Simulation summary

Within sX-LDA, Ag2CdSiSe2Te2 (Pm) (remark: doubtful: it includes the strain energy of another functional's geometry) is found to have an energy relative to the ordered Fmm2 structure of -2.038 meV per atom.
Within BLYP, Ir4CuNi3 (P-1) (remark: doubtful: it includes the strain energy of another functional's geometry) is found to have an energy relative to the ordered Fmm2 structure of -1.588 meV per atom.